Computed values

Q: What does r²SCAN give for MgNbCoIr in F4̄3m?
A: The sizes of spin moments (with spin-orbit coupling, Co) is 1.58 μB.

Task: estimate the HSEsol result for Ag₂CdGeS₃Se in Cm.
Answer: mean electron mass 0.15 m_e

Q: What does r2SCAN+rVV10 give for Im-3m Na(110) on P6/mmm YB2(10-11)?
A: The work of separation is 1.00 J/m², the shortest distance across is 2.71 Å and the contact potential is -0.391 eV.

Q: What does r²SCAN give for YSc₂Pd₄Ga in R3̄m?
A: The field gradient Vzz (Ga) is -2.27 ×10²¹ V/m², the field gradient's asymmetry (Ga) is 0.00, the quadrupole coupling size (Ga) is 9.37 MHz and the highest NQR line (Ga) is 4.69 MHz.

Q: What does r²SCAN give for CrB-type TiB?
A: The bulk modulus is 216 GPa.

Q: What does Boltzmann equation in r2SCAN+rVV10 give for W₃BS₈ in Pmc2₁ (temperature: 300)?
A: The mean width of the phonons, as a share of their frequency, at 300 K by the Boltzmann equation in r2SCAN is 1.00 % and the share of the lattice thermal conductivity that is tunnelling between modes at 300 K by the Boltzmann equation in r2SCAN is 9.00 %.

Q: What does r2SCAN with HSE06 band edges give for a missing Mg atom in monoclinic MgWO₄ (remark: further charges may be stable)?
A: The unpaired electrons (charge +4) is 0.00, the unpaired electrons (charge +3) is 1, the unpaired electrons (charge +2) is 2, the unpaired electrons (charge -1) is 1 and the unpaired electrons (charge -2) is 0.00.

Task: estimate the r2SCAN0 result for BaSn₂Te₃ in P3̄m1 (P3m1-ordered, unlike-pair fraction 17%).
Answer: calculated band gap 1.43 eV

Q: What does r²SCAN give for non-crystalline Zr-doped La₂O₃ (22 cation % Zr) (remark: a learned potential made the glass)?
A: The static dielectric constant is 25.507.

Q: What does rev-vdW-DF2 give for Sn5SSe5Te4 in P3m1 (-1% biaxial strain in the (0001) plane)?
A: The density of states within about 0.4 eV of the Fermi level is 0.393 states/eV per atom, the energy relative to the unstrained cell is 1.571 meV/atom and the mean in-plane stress, positive in tension is -0.790 GPa.

Q: What does HSE06 + SOC give for ZrSe₃ in P2₁/m?
A: The undoped Seebeck coefficient (600 K) is -325 μV/K and the undoped Seebeck coefficient (900 K) is -281 μV/K.

Task: estimate the MN15 result for InAl3P3As in Pmm2.
Answer: calculated smallest direct gap 3.387 eV